First-principles data

Compound  Symmetry  Case  Method  Remark  Result
SnSbP  Cm  -  r2SCAN+rVV10  -  interband ε2 (0.5 eV) 41; interband ε2 (0.75 eV) 31; interband ε2 (1 eV) 33; interband ε2 (1.25 eV) 34; interband ε2 (1.5 eV) 40; interband ε2 (2 eV) 31
VIr3  Pm-3m  -  r²SCAN  without LO-TO splitting  top optical phonon 183 cm-1
K2FeSnCl6  P-1  -  r2SCAN+U+rVV10 shifted to the HSE06 gap  -  refractive index at long wavelengths 1.88; electronic permittivity 3.53; refractive index at 589 nm 1.95; birefringence at long wavelengths 0.027; birefringence at 589 nm 0.029; Abbe number 17
Ca6Pd2Bi  Immm  -  r²SCAN  -  plasma frequency 2.25 eV; rms Fermi velocity 3.07 ×10⁵ m/s; resistivity times mean free path 34.7 ×10⁻¹⁶ Ω m²; lowest plasma frequency 1.52 eV; highest plasma frequency 3.17 eV; resistivity times mean free path along best axis 21.6 ×10⁻¹⁶ Ω m²
SrPd2Sb2  P21/m  -  r²SCAN  -  permittivity at 633 nm (ε1) -6.7; permittivity at 633 nm (ε2) 8.0
Fr2RbYCl6  Fm-3m  -  r2SCAN+rVV10  -  energy above hull 20 meV/atom; density 3.80 g/cm³; formation energy with spin-orbit coupling -2.503 eV/atom
La2Y3Ir2  C2/m  -  r²SCAN  -  states at the Fermi level per eV per atom of its element (La 5d) 1.32; states at the Fermi level per eV per atom of its element (La 4f) 0.11; states at the Fermi level per eV per atom of its element (Y 4d) 0.84; states at the Fermi level per eV per atom of its element (Ir 5d) 0.19
Tl2Ni(H2P2O7)2·2H2O  P-1  -  r2SCAN+U+rVV10  -  mean Bader charge (Tl) 0.87 e; mean Bader charge (Ni) 1.44 e; mean Bader charge (H) 0.66 e; mean Bader charge (P) 3.87 e; mean Bader charge (O) -1.49 e
NbIrCu  Pnma  -  r²SCAN  -  bulk modulus 226 GPa
MnRuIrSi  F-43m  -  r²SCAN  -  energy of formation -0.6 eV/atom
AlCo3Ge2  P6/mmm  -  MACE-MPA-0 (machine-learned potential)  -  bulk modulus 163 GPa
HfTi3C3N  R3m  Pb substituting for Ti (site 2 of 3), 16.7% Pb  r²SCAN  -  lattice constant a 3.168 Å; lattice constant c 31.74 Å; mean distance from the doped site to its 6 nearest neighbours 2.646 Å; change in volume per atom 8.552 %
Sr2YAlS5  Cmc21  at 300 K  r²SCAN  -  lattice thermal conductivity within one 100 nm grain (a) 3.3 W/(m K); lattice thermal conductivity within one 100 nm grain (b) 0.85 W/(m K); lattice thermal conductivity within one 100 nm grain (c) 1.1 W/(m K)
Mn2HfTiO6  R3  -  r2SCAN+U  -  elastic constant (C15) -7.3 GPa
Ba2ScO3F  I4mm  hole carriers  HSE06+SOC  -  Seebeck coefficient at 300 K (doping 1e+18 per cm³) 646 μV/K; Seebeck coefficient at 300 K (doping 1e+19 per cm³) 448 μV/K; Seebeck coefficient at 300 K (doping 1e+20 per cm³) 250 μV/K; Seebeck coefficient at 300 K (doping 1e+21 per cm³) 80 μV/K
KNbO3/LaIn0.75Al0.25O3 heterostructure (substrate: Ba0.5Pb0.5TiO3(001))  -  -  a dielectric-dependent hybrid+SOC  -  hole barrier from the first layer into the second -0.208 eV; computed first layer's gap 2.929 eV; computed second layer's gap 5.352 eV
CZTS (Cu2ZnSnS4)  P-42c  -  GW (G0W0@r2SCAN)  -  quasiparticle weight at valence top 0.68; quasiparticle weight at conduction bottom 0.75
Sr2Ag4InBi3  P-4m2  -  r2SCAN+rVV10  -  states at the Fermi level 0.24 per eV per atom
C12H6N4  P-1  -  r2SCAN+SOC  -  valence spin splitting 0.00 meV; valence spin splitting coefficient α 0.00 eV Å; conduction spin splitting 0.00 meV; conduction spin splitting coefficient α 0.00 eV Å
TaRh2  Cmmm  -  r²SCAN  -  density of states within about 0.2 eV of the Fermi level 0.450 states/eV per atom
C8H5MnO3  P21/c  -  r2SCAN+rVV10  -  computed band gap 3.9 eV
K2Zn(H2P2O7)2·2H2O  P-1  manganese-on-zinc substitution (Mn_Zn), in the growth that favours it most  r2SCAN with HSE06 band edges  -  formation energy with Fermi level at valence band top (charge +2) -4.33 eV; formation energy with Fermi level at valence band top (charge +1) -2.71 eV
alpha-molybdenum disilicide  -  -  HSE06+SOC  -  undoped Seebeck coefficient (300 K) 2 μV/K; undoped Seebeck coefficient (600 K) 4 μV/K; undoped Seebeck coefficient (900 K) 5 μV/K
non-crystalline (HfO2)0.717(Al2O3)0.156(ZrO2)0.127  -  -  r2SCAN+rVV10  a learned potential made the glass  harmonic heat capacity (500 K) 0.398 J/(g K); harmonic heat capacity (600 K) 0.413 J/(g K)
HfTi6Bi  Amm2  -  r²SCAN  -  electrons per atom (filled shells, Hf 5d) 3.2; band centre from the Fermi level (filled shells, Hf 5d) -1.39 eV; electrons per atom (filled shells, Ti 3d) 2.9; band centre from the Fermi level (filled shells, Ti 3d) -1.11 eV; electrons per atom (filled shells, Bi 6s) 1.6; band centre from the Fermi level (filled shells, Bi 6s) -11.91 eV
Sr3Fe2OsO9  P-3m1  -  r2SCAN+U  -  electrons per atom (filled shells, Fe 3d) 5.7; band centre from the Fermi level (filled shells, Fe 3d) -6.03 eV; electrons per atom (filled shells, Os 5d) 5.0; band centre from the Fermi level (filled shells, Os 5d) -5.66 eV; electrons per atom (filled shells, O 2p) 5.1; band centre from the Fermi level (filled shells, O 2p) -3.53 eV
Sc4PS4  I4/m  -  SevenNet-0 (machine-learned potential)  -  lowest optical phonon at the zone centre (negative if imaginary) 125.8 cm⁻¹
Rb2YScSe4  P2/m  -  mTASK  -  hole mass (harmonic mean over directions) 0.559 m_e
Cu2FeF9  P-3m1  -  r2SCAN+U  -  energy above hull 26 meV/atom; density 3.67 g/cm³
C10H16B2Cl6P2  Cmc21  -  r2SCAN+rVV10  -  volume 13 Å³/atom
MgZn7Se8  F-43m  -  r²SCAN  signs depend on the cell's orientation  piezoelectric stress coefficient (e14) 0.03 C/m²
Ir3Fe3Pd  Cmcm  -  r²SCAN  -  longest distance from Pd to its first shell of neighbours 2.748 Å